C₁₄H₇Cl₂FN₂O₃ (#2) | r²SCAN+rVV10 | nearest neighbours (C–H) 1.08 Å | nearest neighbours (C–O) 1.22 Å | nearest neighbours (C–N) 1.32 Å | nearest neighbours (C–F) 1.35 Å | nearest neighbours (C–C) 1.38 Å | nearest neighbours (C–Cl) 1.73 Å
SrNi₂F₈ (#5), T/K = 300 | r²SCAN+U | frequency below which heat is carried (50%) 56 cm-1 | frequency below which heat is carried (90%) 329 cm-1
Ba₃Sn₂ (#96), electrons as charge carriers | r²SCAN+SOC (remark: The undoped crystal's own electrons and holes change the coefficient by 10 μV/K or more up to 10¹⁹ per cm³ at 600 K and up to 10²⁰ at 900 K, and the second set's often at heavier doping and lower temperature too. Those values hang on the gap, and on giving electrons and holes the same relaxation time. r2SCAN usually makes a gap too narrow. HSE06 gives these bands a gap of 0.71 eV) | Seebeck coefficient at 900 K (doping 1e+18 per cm³) -114 μV/K | Seebeck coefficient at 900 K (doping 1e+19 per cm³) -182 μV/K | Seebeck coefficient at 900 K (doping 1e+20 per cm³) -314 μV/K | Seebeck coefficient at 900 K (doping 1e+21 per cm³) -156 μV/K
SbSe2 (C2/m) | r²SCAN+D3(BJ) | hole mass (harmonic mean over directions) 0.250 m_e